First-principles data

| crystal | symmetry | functional | result |
|---|---|---|---|
| Mg2ZnGa | P4/mmm | DFT (r2SCAN) | energy above the convex hull 73 meV/atom; cohesive energy 2.02 eV atom⁻¹; DOS(E_F) 0.33 per eV per atom; bare electronic specific heat coefficient γ 3.08 mJ/(mol K²); mass density 4.26 g/cc |
| Ti3Tc2Ag | P4/mmm | DFT (r2SCAN) | energy above the convex hull 0.0 meV/atom; cohesive energy 5.31 eV atom⁻¹; DOS(E_F) 0.71 per eV per atom; bare electronic specific heat coefficient γ 9.96 mJ/(mol K²); mass density 7.91 g/cc |
| La2Mn3IrSi4 | P-4m2 | DFT (r2SCAN) | energy above the convex hull 8 meV/atom; cohesive energy 5.09 eV atom⁻¹; DOS(E_F) 0.41 per eV per atom; bare electronic specific heat coefficient γ 9.7 mJ/(mol K²); mass density 6.82 g/cc; spin-orbit-corrected formation energy per atom -0.756 eV atom⁻¹ |
| ScPd2Al | P63/mmc | DFT (r2SCAN) | energy above the convex hull 41 meV/atom; cohesive energy 4.88 eV atom⁻¹; DOS(E_F) 0.68 per eV per atom; bare electronic specific heat coefficient γ 6.36 mJ/(mol K²); mass density 6.96 g/cc |